DFT results

ScZrCu4Ga2 (space group P-6m2) by r2SCAN (remark: metallic, and in good metals electrons carry most of the heat) -> electronic thermal conductivity κe at 300 K estimated using the Wiedemann-Franz law 31 W/m·K, bulk modulus divided by modulus of rigidity 2.00, P-wave velocity VP 5.37 km/s, transverse acoustic velocity 2.94 km/s, average speed of sound 3.28 km/s, θ_Debye 395 K, minimum phonon thermal conductivity 1.0 W/m·K